Task: estimate the r2SCAN result for LiAgF₄ in No. 15.
Answer: cell volume V 287.3 Å³ and number of atoms in the cell 24

Q: What does r2SCAN give for SnSi₂O₆ in No. 5?
A: The unit cell volume (Z = 2) is 252.3 Å³ and the volume per atom is 14.01 Å³.

Task: estimate the PET-OMAD-S (machine-learned potential) result for InGa₂Bi₃ in No. 119.
Answer: cell volume V (12 atoms) 404.3 Å³

Q: What does r2SCAN give for Hf2Zr2NbN5 in I4/mmm?
A: The cell volume V (Z = 2) is 231.6 Å³.

Task: estimate the r2SCAN result for HgPb₅Bi₂ in No. 139.
Answer: unit cell volume (Z = 2) 491.7 Å³

Q: What does PET-OMat-S (machine-learned potential) give for Mg₄Sb₂Se in No. 123?
A: The cell volume (7 atoms) is 191.5 Å³.

Q: What does r²SCAN+rVV10 give for ZnMn₄S₅ in No. 82?
A: The unit cell volume is 414.2 Å³, the number of formula units Z is 2 and the volume per atom is 20.71 Å³.

Task: estimate the GAM result for Ba2Zn4AlGaSn2 in Amm2.
Answer: unit cell volume (20 atoms) 507.4 Å³

Q: What does PBEsol give for CdAg₂Sn in No. 216?
A: The unit cell volume is 316.4 Å³, the number of formula units Z is 4 and the volume per atom is 19.78 Å³.

Q: What does LDA give for YScIn₂N₄ in No. 123?
A: The unit cell volume (Z = 1) is 100.8 Å³ and the volume per atom is 12.60 Å³.

Q: What does HISS give for Hf6Al3CN2 in C2/m?
A: The cell volume V is 380.4 Å³ and the number of formula units Z is 2.

Task: estimate the r2SCAN result for W2Mo8AlNi in P-1.
Answer: unit cell volume (Z = 1) 182.9 Å³

Task: estimate the r²SCAN+rVV10 result for Ta3Au7Cd6 in P4/mmm.
Answer: unit cell volume (Z = 1) 292.3 Å³

Task: estimate the r2SCAN result for ZrTaMo₄ in No. 65.
Answer: cell volume V 203.1 Å³, number of atoms in the cell 12 and volume per atom 16.92 Å³

Task: estimate the r2SCAN result for Sr2FeO3S in P4/nmm.
Answer: unit cell volume 212.9 Å³ and number of atoms in the cell 14

Q: What does r2SCAN give for Pt₂CuGa₃ in No. 167?
A: The volume of the conventional unit cell (hexagonal axes, Z = 6) is 595.1 Å³ and the volume per atom is 16.53 Å³.